Calculated properties

- orthorhombic Li2TiMn3O8 (No. 36): DFT (r2SCAN) total moment μ_tot 0.00 μB per formula unit
- CdI2-type manganese(II) iodide: BLYP (remark: it relaxed far from the starting structure; in its own antiferromagnetic order) total moment μ_tot 0.00 μB per formula unit
- cubic CuZn (No. 198): DFT-PBEsol total moment μ_tot 0.00 μB per formula unit
- orthorhombic thallium(I) oxalate (Tl2C2O4) (No. 55): r2SCAN+rVV10 total moment μ_tot 0.00 μB per formula unit
- hexagonal Y2PtC (No. 194): DFT (r2SCAN) total moment μ_tot 0.00 μB per formula unit
- tetragonal Rh2FeSb (No. 139): DFT (r2SCAN) total moment μ_tot 3.59 μB per formula unit
- orthorhombic SrYV2O6 (No. 31): PBE+U total moment μ_tot 0.00 μB per formula unit
- orthorhombic LiZrIn2 (No. 65): DFT (r2SCAN) total moment μ_tot 0.00 μB per formula unit
- monoclinic Sr2VO3 (No. 12): HISS total moment μ_tot 0.00 μB per formula unit
- stannite Cu2CdSiTe4 (I-42m): DFT (r2SCAN) total moment μ_tot 0.00 μB per formula unit
- trigonal Mg2CoO3 (No. 164): DFT (r2SCAN) (remark: another spin order may be lower) total moment μ_tot 3.0 μB per formula unit
- DyMg5Bi4 (P-3m1): DFT (r2SCAN) (remark: 4f moments left out) total moment μ_tot 0.00 μB per formula unit
- tetragonal Pt5HgSi (No. 123): DFT (r2SCAN) total moment μ_tot 0.00 μB per formula unit
- BeGeN2 (P41212): DFT (r2SCAN) total moment μ_tot 0.00 μB per formula unit
- hexagonal LuOs3B2 (No. 191): DFT-PBEsol total moment μ_tot 0.00 μB per formula unit
- C14 TiCr2 (P63/mmc): BEEF-vdW total moment μ_tot 0.00 μB per formula unit
- monoclinic C10H6Br4Cl2CuN2 (No. 15): r2SCAN+rVV10 total moment μ_tot 0.00 μB per formula unit
- Co2V2O7 (C2/m): r2SCAN+U total moment μ_tot 0.00 μB per formula unit
- TaGe2 (P6222): DFT (r2SCAN) total moment μ_tot 0.00 μB per formula unit
- orthorhombic CdSiAsP (No. 24): hybrid DFT (HSE06) total moment μ_tot 0.00 μB per formula unit
- double perovskite barium iron molybdate: LAK total moment μ_tot 4.0 μB per formula unit
- trigonal Ba3HgMn2(SO4)6 (No. 149): r2SCAN+U (remark: the magnetic order is undecided) total moment μ_tot 10.00 μB per formula unit
- K3BiBr6 (R3): r2SCAN+rVV10 total moment μ_tot 0.00 μB per formula unit
- tetragonal Ca2ScMnBi4 (No. 115): RPBE (remark: another spin order may be lower) total moment μ_tot 3.99 μB per formula unit
- tetragonal SrCd2Ga2 (No. 139): DFT (r2SCAN) total moment μ_tot 0.00 μB per formula unit
- ScBr3 (P63/mmc): r2SCAN+rVV10 total moment μ_tot 0.00 μB per formula unit
- Sc2RuBiO6 (R3): DFT-PBEsol (remark: another spin order may be lower) total moment μ_tot 1.0 μB per formula unit
- Na2ZnSiO4 (Pc): DFT (r2SCAN) total moment μ_tot 0.00 μB per formula unit
- rhombohedral Bi2Mn2S5 (No. 166): DFT (r2SCAN) total moment μ_tot 0.00 μB per formula unit
- tetragonal VCr6Al (No. 123): DFT-PBE total moment μ_tot 2.52 μB per formula unit
- hexagonal Li3Ga2N3 (No. 186): hybrid DFT (HSE06) total moment μ_tot 0.00 μB per formula unit
- hexagonal Cs3Cr2Cl9 (No. 194): r2SCAN+U+rVV10 total moment μ_tot 0.00 μB per formula unit